Computed values

Task: estimate the r2SCAN+rVV10 result for Te5Y in Cmcm.
Answer: exfoliation energy normalised by in-plane area 16.7 meV Å⁻²

Q: What does optB88-vdW give for a sheet of 3R-NbS2 (3-layer-thick film)?
A: The energy of cleavage is 0.6 J/m².

Q: What does MEAM (force field) give for cubic CNb (uniaxial [110] strain of +2.4%, laterally clamped)?
A: The min. optical phonon freq. at Γ (imag. as negative) is 502.4 cm^-1.

Task: estimate the r2SCAN+rVV10 fit to orders result for AsMn2NaTe in I41md (transition: Néel).
Answer: θCW (fit to energies of magnetic configurations) -2197 K, spin-wave bandwidth from exchange constants fitted to magnetic orderings 188 meV and magnon velocity vm by energy-mapping analysis 48.2 km s⁻¹

Task: estimate the r2SCAN result for C4CdHgN4S4 in I-4.
Answer: D_calc 3.16 g/cm^3, signed distance to the hull of all other phases (positive above) 306 meV per atom and cohesive energy of the solid 4.35 eV/atom
As measured, it has a density of 3.25 g/cm³ (calculated from X-ray cell).

Task: estimate the r2SCAN+rVV10 result for Rb2Lu2HfO6 in Cm.
Answer: net magnetic moment μ 0.0 μ_B/atom

Q: What does r2SCAN give for LaScSe3 in Pnma?
A: The formation enthalpy is -2.2 eV/atom.

Task: estimate the PBEsol result for Ni3Si in Pm-3m (+0.8% uniaxial strain along [111]).
Answer: min. optical phonon freq. at Γ (imag. as negative) 204.2 cm^-1